Calculations on Zr₂TiSe₆ [P3̄m1, No. 164] with r2SCAN+D4 yield a total magnetic moment per formula unit of 0.00 μB.